Sr2TiO4 [Pbam] by r²SCAN → unit cell volume 193.0 Å³, number of atoms in the cell 14, volume per atom 13.79 Å³
half-Heusler SnPdTi [F4̄3m] by PET-MAD-S 1.6 (machine-learned potential) → cell volume V (12 atoms) 235.5 Å³
AlCr₂B₂ MAB phase by PET-OMat-S (machine-learned potential) → volume of the unit cell 94.25 Å³, number of atoms in the cell 10
CSi₃ [P3m1] by GFN1-xTB (tight binding) → unit cell volume 65.14 Å³, number of formula units Z 1, volume per atom 16.29 Å³
indium selenide In₂Se [Cmcm] by GGA-PBEsol → unit cell volume 310.3 Å³, number of formula units Z 4, volume per atom 25.86 Å³
cobalt chromium oxide CoCrO₄ [Cmcm] by MACE-MPA-0 (machine-learned potential) → cell volume V 305.2 Å³, number of atoms in the cell 24, volume per atom 12.72 Å³
Ga₃PBi₂ [I4̄m2] by MACE-MPA-0 (machine-learned potential) → unit cell volume 340.4 Å³, number of formula units Z 2
Ta3Fe3C [Fd-3m] by r²SCAN → unit cell volume (Z = 16) 1494 Å³, volume per atom 13.34 Å³
tantalum molybdenum gallium boride TaMoGaB₂ [Pmmn] by r²SCAN → cell volume V 114.6 Å³, number of atoms in the cell 10
Pd₃InSn₂ intermetallic [Cmmm] by r²SCAN → volume of the unit cell 244.7 Å³, number of atoms in the cell 12, volume per atom 20.39 Å³
Pb₃SiO [Pm3̄m] by SevenNet-l3i5 (machine-learned potential) → unit cell volume (5 atoms) 130.0 Å³
NaP2BiSe6 [P21] by PET-OMat-S (machine-learned potential) → cell volume V (Z = 2) 538.3 Å³
ThCu₂ intermetallic [P6/mmm] by GGA-PBEsol → cell volume V (Z = 1) 55.59 Å³, volume per atom 18.53 Å³
half-Heusler SnNiZr [F4̄3m] by r²SCAN → volume of the unit cell (12 atoms) 228.6 Å³
hafnium tin sulfide HfSnS₂ [R3̄m] by PET-OMat-S (machine-learned potential) → unit cell volume (hexagonal axes, 12 atoms) 286.4 Å³
Mo3CrN4 [P2/m] by GGA-PBE (remark: doubtful) → conventional cell volume (8 atoms) 77.04 Å³, volume per atom 9.630 Å³
sodium tin zirconium sulfide Na₂SnZrS₄ [P2/m] by r²SCAN → unit cell volume (Z = 1) 175.9 Å³
rubidium lithium rhenium bromide RbLiReBr₆ [P3̄1c] by r2SCAN+rVV10 → conventional cell volume 593.6 Å³, number of formula units Z 2, volume per atom 32.98 Å³
RuPt2NiSi2 [R-3m] by PET-OMat-S (machine-learned potential) → cell volume V (hexagonal axes) 275.0 Å³, number of formula units Z 3
Sr2NiPt3Ge4 [P-4m2] by r²SCAN → volume of the conventional unit cell 191.9 Å³, number of formula units Z 1
barium strontium zirconium oxide Ba₃SrZr₄O₁₂ [Im3̄m] by SevenNet-0+D3(BJ) (machine-learned potential) → conventional cell volume (40 atoms) 600.2 Å³, volume per atom 15.01 Å³
cubic HfO₂ [Fm3̄m] by GGA-PBE → volume of the conventional unit cell (Z = 4) 132.1 Å³, volume per atom 11.01 Å³
sodium silver manganese chloride NaAgMnCl₆ [C2] by r2SCAN+U+rVV10 → unit cell volume (Z = 2) 427.3 Å³, volume per atom 23.74 Å³
FeRu₃Ga₄ intermetallic [P4/mmm] by r²SCAN → conventional cell volume 107.1 Å³, number of formula units Z 1, volume per atom 13.39 Å³
KSrI3 [P4/mbm] by PET-MAD-S 1.6 (machine-learned potential) → unit-cell volume (Z = 2) 482.5 Å³
barium zirconium oxide BaZrO₃ [I4/mcm] by AM05 → conventional cell volume 293.1 Å³, number of formula units Z 4
MnZn₅ intermetallic [Cmmm] by r²SCAN → unit cell volume (12 atoms) 167.0 Å³, volume per atom 13.91 Å³
Sr2Pt2Cd [Immm] by GGA-PBEsol → cell volume 241.3 Å³, number of atoms in the cell 10
BiYO₂F₂ [P4̄m2] by DFT-LDA → unit cell volume 79.80 Å³, number of formula units Z 1, volume per atom 13.30 Å³
yttrium copper oxide Y₂CuO₄ [Cmce] by HSE → unit-cell volume 349.4 Å³, number of atoms in the cell 28
CdPb5Se3Te3 [P3m1] by r²SCAN → volume of the unit cell (Z = 1) 454.1 Å³
zirconium tin platinum selenide ZrSnPtSe₆ [P3m1] by rev-vdW-DF2 → volume of the conventional unit cell 216.4 Å³, number of atoms in the cell 9